First-principles data

When a missing Sr atom (v_Sr) in Sr2TbAlSe5 (Cmc2_1) (site 4a at 0 0.12 0) is calculated with r2SCAN+rVV10 with HSE06 band edges (remark: further charges may be stable), the 0–0 transition energy for electron capture starting from charge state -1 is 1.65 eV, the Franck–Condon shift for electron capture at charge -1 is 0.48 eV, the mean phonon energy of the q → q − 1 electron-capture transition with q = -1 is 18 meV, the HR factor S, lower limit (e⁻ capture, charge state -1) is 26.3, the classical barrier for nonradiative electron capture in the -1 charge state is 0.72 eV and the peak emission energy Eem for electron capture at charge -1 (if radiative) is 1.17 eV.